Compound	Space group	System	Functional	Remark	Result
tetragonal BeZnSi₂P₄	#82	-	HSE06+SOC	-	S (undoped, 900 K) -149 uV/K
orthorhombic Pd₆PtGe	#65	-	DFT (r2SCAN)	-	4d-projected electron count per Pd site in the occupied bands 9.3; Pd 4d-band center vs. E_F (occupied states) -2.78 eV; 5d-projected electron count per Pt site in the occupied bands 9.0; Pt 5d-band center vs. E_F (occupied states) -2.84 eV; 4s-projected electron count per Ge site in the occupied bands 1.4; Ge 4s-band center vs. E_F (occupied states) -9.29 eV
hexagonal CaRh₃Ge₂	#191	-3% [0001] uniaxial strain, lateral dimensions fixed	hybrid DFT (HSE06)	-	strain energy 15.83 meV atom⁻¹; uniaxial stress (tension positive) -10.14 GPa
triclinic Yb₂Cu₃(TeO₃)₄Cl₄	#2	-	r2SCAN+rVV10	-	calculated energy gap 0.40 eV
tetragonal Al₄GeAs₂Se	#121	-	MACE-MPA-0+D3(BJ) (machine-learned potential)	-	atomic volume 23.0 A^3/atom
tetragonal ZrNi₂Si₂	#139	-	DFT (r2SCAN)	-	percent change in lattice parameter a per 1% change in volume 0.38; relative change in cell parameter c (%) for a relative volume change of 1% 0.24
tetragonal CoNi	#129	-	DFT (r2SCAN)	-	bare Drude plasma energy 7.19 eV; minimum principal-axis bare plasma energy ħω_p,min 6.90 eV; lowest plasmon energy 11.66 eV; plasmonic quality factor −ε_1/ε_2 at 633 nm 0.50; opaque-surface solar absorptance α_sol 27 %; luminous transmittance T_lum for a 10 nm thin film 19 %
Fm-3m Au(111) on I4/mmm RbAgO(101)	-	-	r2SCAN+rVV10 with HSE06 band edges	this method failed a lab check: a barrier's change between two metals on one substrate	electron barrier height 1.47 eV; hole barrier height 1.41 eV
tetragonal Tl₂ZrBr₅I	#107	in the Cs₂ZrBr₅I lattice	evGW@r2SCAN	-	calculated lowest direct band-gap energy E_dir 5.028 eV
orthorhombic YSi(010) on a cubic TaRuSb(110) substrate	-	-	r2SCAN+rVV10	-	shortest film–substrate distance 2.67 angstrom; interfacial dipole -1.81 eV
K2IrO4	C2/m	-	r2SCAN shifted to the HSE06 gap	-	zero-frequency electronic refractive index 2.31; ε_∞ 5.32; refractive index n (λ = 589 nm) 2.32; Δn (long-wavelength limit) 0.648; birefringence Δn at 589 nm 0.777; absorption threshold for vertical transitions at α = 1 μm⁻¹ 1.62 eV
rhombohedral La₄Zn₃Sn	#166	-	DFT (r2SCAN)	-	average QTAIM atomic volume of La 25.7 Å^3; average QTAIM atomic volume of Zn 27.2 Å^3; average QTAIM atomic volume of Sn 38.2 Å^3
tetragonal K₄TlI₅	#87	-	r2SCAN shifted to the HSE06 gap+SOC	-	zero-frequency electronic refractive index 1.87; ε_∞ 3.49; refractive index n (λ = 589 nm) 1.95; Δn (long-wavelength limit) 0.031; birefringence Δn at 589 nm 0.055; V_d 15
orthorhombic Ag₃Cu₂	#69	-	hybrid DFT (HSE06)	-	density of states within about 0.4 eV of the Fermi energy 0.227 states/eV per atom
cubic Pr₃Au₃Bi₄	#220	-	r2SCAN+rVV10	4f levels left out	first-order pressure coefficient of the electronic gap 24.2 meV/GPa; calculated volume deformation potential of the band gap a_V -1.87 eV; calculated direct band gap deformation potential ∂E_g,dir/∂ln V -1.44 eV; modulus of hydrostatic compression 77.3 GPa
rhombohedral Sn₇Pb₆Si	#160	-	DFT-PBEsol	-	calculated energy gap 0.00 eV